{"formula": "lutetium fluoride (LuF3)", "sg": "No. 221", "xc": "DFT-r2SCAN", "n(Lu 5d) per atom summed over filled states": 0.9, "occupied Lu 5d band centre relative to the VBM [eV]": -2.84, "n(Lu 4f) per atom summed over filled states": 14, "occupied Lu 4f band centre relative to the VBM [eV]": -0.48, "n(F 2p) per atom summed over filled states": 5.6, "occupied F 2p band centre relative to the VBM [eV]": -2.32}
{"formula": "Ir2MgSn", "sg": "No. 123", "xc": "DFT-r2SCAN", "n(Ir 5d) per atom summed over filled states": 8.4, "occupied Ir 5d band centre relative to EF [eV]": -3.17, "n(Sn 5s) per atom summed over filled states": 1.3, "occupied Sn 5s band centre relative to EF [eV]": -9.54, "n(Sn 5p) per atom summed over filled states": 2.7, "occupied Sn 5p band centre relative to EF [eV]": -5.39}
{"formula": "SeTe2Zn3", "sg": "No. 9", "xc": "r²SCAN+rVV10 and r²SCAN", "maximum TSM electromechanical coupling k² [%]": 0.0, "maximum effective transverse piezoelectric stress constant of a clamped thin film [C/m2]": 0.04, "highest figure of merit for piezoelectric energy harvesting [GPa]": 0}
{"formula": "KLaS4Si", "sg": "No. 4", "case": "substitutional Sr impurity at the K site (Sr_{K}), 1 in 4", "xc": "DFT-r2SCAN", "unit-cell edge length a [Å]": 6.660, "lattice parameter b [Å]": 6.603, "unit-cell edge length c [Å]": 8.420, "average bond length at the dopant site (8 nearest neighbors) [Å]": 3.227, "lattice volume change on a per-atom basis [%]": -3.707}
{"formula": "cadmium arsenate (Cd3(AsO4)2)", "sg": "No. 2", "xc": "DFT-r2SCAN", "VB1–VB2 splitting [eV]": 0.13}
{"formula": "Nb3Pt on Ga2AsSb(001)", "xc": "DFT-r2SCAN", "specific interface energy γi [J/m2]": 0.93}
{"formula": "Ca4PtBi", "sg": "C2/c", "xc": "DFT-r2SCAN", "bare conduction-electron plasma energy Ep [eV]": 2.32, "minimum unscreened ħω_p over polarizations [eV]": 1.93, "energy of the lowest-lying plasmon [eV]": 10.54, "solar absorptivity of the opaque material [%]": 54, "visible light transmittance of a 10 nm film [%]": 46, "hyperbolic spectral bandwidth Δ(ħω) [eV]": 0.00}
{"formula": "C3Hf4Sb3Ti2", "sg": "No. 15", "xc": "DFT-r2SCAN", "average volume of hafnium atoms by Bader partitioning [Å^3]": 13.2, "average volume of titanium atoms by Bader partitioning [Å^3]": 10.1, "average volume of carbon atoms by Bader partitioning [Å^3]": 14.7, "average volume of antimony atoms by Bader partitioning [Å^3]": 27.2}
{"formula": "Fm-3m LaMg3(100)/Cmcm tantalum(V) nitride (110) junction", "xc": "r²SCAN+rVV10", "remark": "this method failed a lab check: work of separation", "interface separation energy [J/m2]": 2.12}
{"formula": "SrSi on 6H-SiC(0001)", "xc": "DFT-r2SCAN", "specific interface energy γi [J/m2]": 1.85}
{"formula": "P63mc InN(10-10) on Pmc21 ScAlN2(100) [wurtzite (11-20)]", "xc": "r²SCAN+rVV10", "interface separation energy [J/m2]": 1.70, "d_min (film–substrate) [Å]": 1.90, "potential step due to the interface dipole [eV]": -0.518}
{"formula": "Bi2W", "sg": "No. 140", "xc": "rev-vdW-DF2", "formation energy [eV/atom]": 0.76}
{"formula": "Ti2Al5Ag", "sg": "Amm2", "xc": "PET-OMat-S (machine-learned potential)", "bulk modulus K [GPa]": 109}
{"formula": "MgTe", "sg": "P4/nmm", "xc": "r²SCAN+rVV10", "mean net atomic charge of Mg from Bader analysis [e]": 1.61, "mean net atomic charge of Te from Bader analysis [e]": -1.61}
{"formula": "non-crystalline La18.18Hf18.18O63.64 (at.%)", "case": "substitutional Y impurity at the La site (Y_{La}), mean over sites", "xc": "DFT-HSE06", "remark": "this method missed its lab check; a learned potential made the glass; only 2 of 6 sites gave a value", "vertical CTL (-1 → 0) vs. VBM [eV]": 3.52, "vertical (Franck–Condon) -1 → 0 transition level below the CBM [eV]": 1.77}
{"formula": "GdNaO4Ti", "sg": "No. 57", "xc": "DFT-r2SCAN", "formation energy [eV/atom]": -3.22}
{"formula": "C28H32Br2CuN8O2", "sg": "No. 2", "xc": "DFT-HSE06", "max. abs. magnetic moment per Cu atom (within atomic spheres) [Bohr magnetons]": 0.75}
{"formula": "Br5KU", "sg": "No. 15", "xc": "r²SCAN+U", "formation energy relative to the convex hull [meV atom⁻¹]": 39, "mass per unit volume [g/cc]": 3.99}
{"formula": "Hf4NiCuAs2", "sg": "Pm", "xc": "DFT-r2SCAN", "plasma frequency ωp [eV]": 3.24, "root-mean-square Fermi velocity [×10⁵ m/s]": 3.51, "resistivity–mean free path product (ρλ) [×10⁻¹⁶ Ω m²]": 17.6, "min. plasma freq. [eV]": 1.95, "highest plasma frequency ωp in any direction [eV]": 4.70, "figure of merit ρλ along the optimal transport axis [×10⁻¹⁶ Ω m²]": 8.75}
{"formula": "CsKSe3Ti", "sg": "No. 12", "xc": "r²SCAN+rVV10", "formation energy relative to the convex hull [meV atom⁻¹]": 14, "atomization energy per atom [eV/atom]": 3.92, "mass per unit volume [g/cc]": 3.68}
{"formula": "N3Ti4", "sg": "No. 221", "xc": "DFT-r2SCAN", "max. atomic moment [Bohr magnetons]": 0.24, "net magnetization [T]": 0.19, "absolute value of the spin polarization at EF [%]": 19, "E(lowest non-FM order) − E(FM) [meV per magnetic atom]": 6}
{"formula": "Cs2Ge3HfO9", "sg": "No. 176", "xc": "DFT-r2SCAN", "one-dimensional r.m.s. amplitude of vibration of cesium atoms at 0 K [Å]": 0.046, "one-dimensional r.m.s. amplitude of vibration of hafnium atoms at 0 K [Å]": 0.030, "one-dimensional r.m.s. amplitude of vibration of germanium atoms at 0 K [Å]": 0.036, "one-dimensional r.m.s. amplitude of vibration of oxygen atoms at 0 K [Å]": 0.064}
{"formula": "SbSc5Zn2", "sg": "No. 140", "xc": "DFT-r2SCAN", "plasma frequency ωp [eV]": 1.77, "root-mean-square Fermi velocity [×10⁵ m/s]": 1.87, "resistivity–mean free path product (ρλ) [×10⁻¹⁶ Ω m²]": 32.6, "min. plasma freq. [eV]": 1.63, "highest plasma frequency ωp in any direction [eV]": 2.03, "figure of merit ρλ along the optimal transport axis [×10⁻¹⁶ Ω m²]": 24.3}
{"formula": "IrLi4O5", "sg": "No. 2", "xc": "r²SCAN shifted to the HSE06 gap", "refractive index n (λ → ∞)": 2.43, "high-frequency dielectric constant": 5.92, "optical constant n at 589 nm": 3.00, "optical birefringence (λ → ∞)": 0.204, "Δn at 589 nm": 0.517, "energy at which direct absorption first reaches 1 per micrometre [eV]": 2.18}
{"formula": "GeMn2W", "sg": "No. 139", "xc": "DFT-r2SCAN", "Vzz(Mn) [×10²¹ V/m²]": -0.32, "η of the EFG at Mn": 0.00, "size of the Mn NMR quadrupolar coupling CQ [MHz]": 2.55, "highest ν_NQR(Mn) [MHz]": 0.765, "Vzz(W) [×10²¹ V/m²]": -27.5, "η of the EFG at W": 0.00}
{"formula": "B4CaIr4", "sg": "No. 137", "xc": "DFT-r2SCAN", "bare conduction-electron plasma energy Ep [eV]": 3.97, "minimum unscreened ħω_p over polarizations [eV]": 3.07, "energy of the lowest-lying plasmon [eV]": 21.73, "solar absorptivity of the opaque material [%]": 45, "visible light transmittance of a 10 nm film [%]": 21, "hyperbolic spectral bandwidth Δ(ħω) [eV]": 0.00}
{"formula": "InS3Si", "sg": "No. 162", "case": "-1% biaxial strain in the (0001) plane", "xc": "PET-MAD-S 1.6+D3(BJ) (machine-learned potential)", "lowest q = 0 optical phonon frequency ν_opt (minus sign if imaginary) [1/cm]": 61.06}
{"formula": "PRhSb", "sg": "No. 14", "case": "(001)-oriented surface, terminated by Sb over P, from the bulk band edges", "xc": "DFT-HSE06", "surface electron affinity (EA) [eV]": 4.26}
{"formula": "tin(II) oxysulfate (Sn2O(SO4))", "sg": "No. 114", "case": "O vacancy (V_{O}), site 8e at 0.16 0.72 0.01", "xc": "DD-RSH-CAM", "remark": "further charges may be stable; From another starting structure this defect rearranged the whole cell, so a lower form exists, its energies are upper limits, and its levels may be wrong", "E(2+/0) - E_VBM [eV]": 1.39, "E_CBM - E(2+/0) [eV]": 4.43}
{"formula": "AgAu2CaIn3Y2", "sg": "No. 46", "xc": "PET-MAD-S 1.6 (machine-learned potential)", "mean atomic volume [A^3/atom]": 23.1}
{"formula": "monolayer Bi2Se3 on TaSe2", "xc": "r²SCAN+rVV10", "work per unit area to rigidly separate the interface [J/m2]": 0.265, "out-of-plane spacing between the 2D layer and the electrode [Å]": 3.32, "contact work function [eV]": 5.61, "vacuum level shift on adding the 2D layer [eV]": -0.120}
{"formula": "BaN10Si7", "sg": "No. 7", "xc": "DFT-HSE06", "calculated Eg^dir [eV]": 5.50, "calculated band gap including spin-orbit coupling [eV]": 5.28}